Calculated properties

Q: What does r²SCAN give for VRh4Pt4 in I4/mmm?
A: The abs. cross section per particle volume (small sphere in water, 400–700 nm) is 7.1 μm²/μm³ and the abs. cross section per particle volume (small sphere in water, 700–1350 nm) is 1.7 μm²/μm³.

Task: estimate the r²SCAN result for NaAlH2 in Pm.
Answer: heat of formation -0.2 eV per atom

Q: What does r²SCAN+rVV10 give for Cs2TeBr4Cl2 in I4/mmm?
A: The electron DOS mass mde is 1.3 mₑ, the Nc at 300 K is 3.6e+19 cm⁻³, the energy separation between the two lowest conduction bands is 0.97 eV, the effective hole mass is 1.5 mₑ, the mh* (DOS) is 3.5 mₑ and the effective density of states at the valence band edge at 300 K is 1.7e+20 cm⁻³.

Q: What does rev-vdW-DF2 give for L12 TaCo3 in Pm-3m?
A: The heat of formation is -0.3 eV per atom.

Q: What does r²SCAN + SOC give for holes in Cu2HgSnS4 in Pmn21 (remark: The undoped crystal's own electrons and holes change the coefficient by 10 μV/K or more up to 10¹⁹ per cm³ at 300 K, up to 10²⁰ at 600 K and up to 10²⁰ at 900 K, and the second set's often at heavier doping and lower temperature too. Those values, of which some even have their sign reversed, hang on the gap, and on giving electrons and holes the same relaxation time. r2SCAN usually makes a gap too narrow. HSE06 gives these bands a gap of 0.74 eV)?
A: The maximum PF/τ at 300 K with a Seebeck coefficient of at least 100 μV/K in magnitude is 9.6 ×10¹⁰ W/(m K² s).

Task: estimate the r²SCAN result for Y2CoGa8 in P4/mmm.
Answer: shear modulus 54 GPa and Young's modulus 134 GPa

Task: estimate the r²SCAN result for IrPdSn4 in P4/mmm.
Answer: abs. cross section per particle volume (small sphere in water, 400–700 nm) 15 μm²/μm³ and abs. cross section per particle volume (small sphere in water, 700–1350 nm) 6.2 μm²/μm³

Q: What does r²SCAN+rVV10 give for Ba4AuTe3 in Pmmm?
A: The 5p orbital population per Ba atom (occupied states) is 6.0, the centre of gravity of the occupied Ba 5p states with respect to the Fermi energy is -14.55 eV, the 5d orbital population per Au atom (occupied states) is 9.9, the centre of gravity of the occupied Au 5d states with respect to the Fermi energy is -4.72 eV, the 5s orbital population per Te atom (occupied states) is 1.9 and the centre of gravity of the occupied Te 5s states with respect to the Fermi energy is -11.36 eV.

Q: What does HSE06 with r²SCAN's spin-orbit shift give for In2Se3-oct on MoS2?
A: The calculated energy gap of the bottom layer is 2.074 eV and the calculated energy gap of the top layer is 1.504 eV.

Task: estimate the HSE result for LiCaLaS3 in Pnma.
Answer: calculated minimum vertical gap between the valence and conduction bands 2.76 eV and calculated Eg (with SOC) 2.75 eV

Q: What does r²SCAN give for Hf4Fe4Ge7 in I4/mmm?
A: The logarithmic volume derivative of the magnetic moment is 1.73 and the bulk modulus (K) is 140 GPa.

Q: What does MACE-MPA-0 (machine-learned potential) give for Ti3Ru3IrPt2Sn3 in Imm2?
A: The K0 is 201 GPa.

Q: What does r²SCAN give for β-silver metavanadate in Cm?
A: The elastic modulus c44 is 9.7 GPa, the elastic modulus c55 is 32.0 GPa, the elastic modulus c66 is 14.9 GPa, the elastic modulus c15 is 7.6 GPa, the elastic modulus c25 is 12.8 GPa and the elastic modulus c35 is -3.4 GPa.

Q: What does r²SCAN+DMFT at 600 K with a fixed double counting give for ordered Hf0.25Zr0.25Ti0.5Mn2 in P3m1 (double counting: fixed, bands: r2scan, kelvin: 600)?
A: The relative DMFT spectral weight of the magnetic ions at the poorer gap edge (taken as 0 for no gap or a gap set by a wide band) is 0.00 %.

Q: What does r²SCAN give for K3VO4 (potassium orthovanadate) in I-42m (remark: signs depend on the cell's orientation)?
A: The piezoelectric strain tensor component d14 is -35.8 pC/N and the piezoelectric strain tensor component d36 is -60.8 pC/N.

Q: What does r²SCAN give for ordered In0.125Al0.875P0.25As0.75 in Pm?
A: The calculated minimum vertical band gap is 1.806 eV.